Crystal; Symmetry; Method; Result
ZrGeTe3Se; Cmc21; r2SCAN+rVV10 and r2SCAN; "stiffness coefficient c11 95.6 GPa; stiffness coefficient c12 12.0 GPa; stiffness coefficient c13 15.5 GPa; stiffness coefficient c22 23.7 GPa; stiffness coefficient c23 21.2 GPa; stiffness coefficient c33 65.3 GPa"
AuGaO2; P63/mmc; DFT-r2SCAN; "stiffness coefficient c11 267 GPa; stiffness coefficient c12 106 GPa; stiffness coefficient c13 111 GPa; stiffness coefficient c33 467 GPa; stiffness coefficient c44 28.0 GPa"
Sr2LaMn3O9; C2/c; r2SCAN+U; "stiffness coefficient c44 71.8 GPa; stiffness coefficient c55 109 GPa; stiffness coefficient c66 93.0 GPa; stiffness coefficient c15 -5.3 GPa; stiffness coefficient c25 -2.2 GPa; stiffness coefficient c35 -1.7 GPa"
Li2CrF6; P21/c; r2SCAN+U; "stiffness coefficient c44 32.4 GPa; stiffness coefficient c55 32.0 GPa; stiffness coefficient c66 43.6 GPa; stiffness coefficient c15 -1.4 GPa; stiffness coefficient c25 0.0 GPa; stiffness coefficient c35 -0.6 GPa"
La2YAg; I4/mmm; DFT-r2SCAN; "stiffness coefficient c11 64.0 GPa; stiffness coefficient c12 31.7 GPa; stiffness coefficient c13 24.0 GPa; stiffness coefficient c33 51.0 GPa; stiffness coefficient c44 25.7 GPa; stiffness coefficient c66 21.8 GPa"
YSc2Cu4Ge4; Immm; DFT-r2SCAN; "stiffness coefficient c44 73.4 GPa; stiffness coefficient c55 66.8 GPa; stiffness coefficient c66 89.8 GPa"
Ag3NSeO3; R3c; DFT-r2SCAN; "stiffness coefficient c11 80.4 GPa; stiffness coefficient c12 51.8 GPa; stiffness coefficient c13 42.1 GPa; stiffness coefficient c33 64.8 GPa; stiffness coefficient c44 10.4 GPa; stiffness coefficient c14 7.6 GPa"
Sr3In2As4; Pnnm; r2SCAN+rVV10; "stiffness coefficient c44 44.8 GPa; stiffness coefficient c55 33.8 GPa; stiffness coefficient c66 23.6 GPa"